Calculated properties

Crystal  Symmetry  Method  Result
Cr₂Ti₂C₃Si  No. 156  SevenNet-0 (machine-learned potential)  conventional cell volume 169.8 Å³; number of atoms in the cell 16
Gd₃O₃N  No. 214  r2SCAN  conventional cell volume 935.2 Å³; number of atoms in the cell 56
ZnMoO4  C2/c  r2SCAN  conventional cell volume (24 atoms) 274.0 Å³
tetragonal Mn₂B  No. 140  r2SCAN  conventional cell volume 110.4 Å³; number of formula units Z 4